Calculated properties

MgIn2Ge2 [P4/mbm] by Meep, on r2SCAN+rVV10 => wire-grid extinction ratio at 193 nm 3.8 dB, wire-grid transmittance at 193 nm 28 %